Computed values

[the RPA on formation and cohesion (on r²SCAN's orbitals)] MgTeO4 (#13): formation energy by the RPA = -1.85 eV per atom, cohesive energy by the RPA = 4.08 eV per atom
[the RPA on formation and cohesion (on r²SCAN's orbitals)] intermetallic Pt2In3 (#164) (remark: from fcc In): formation energy by the RPA = -0.53 eV per atom
[the RPA on formation and cohesion (on r²SCAN's orbitals)] Ti2CO (#166) (remark: from hcp Ti): formation energy by the RPA = -1.87 eV per atom
[the RPA on formation and cohesion (on r²SCAN's orbitals)] gallium orthoarsenate (#20) (remark: from grey As): formation energy by the RPA = -1.73 eV per atom [measured: GaAsO4 (P3121): formation enthalpy = -240.6 kcal/mol, or -1.739 eV/atom (298 K)]
[the RPA on formation and cohesion (on r²SCAN's orbitals)] half-Heusler NbCoSb (remark: from ferromagnetic hcp Co): formation energy by the RPA = -0.26 eV per atom